Calculated properties

Ti$_3$Sr$_2$BaO$_9$ (P$\bar{3}$m1, trigonal) by SevenNet-l3i5 (machine-learned potential) → unit cell volume 188.4 Å³, number of atoms in the cell 15
MgNbRuIr (F-43m) by LDA → unit cell volume (Z = 4) 237.5 Å³, volume per atom 14.84 Å³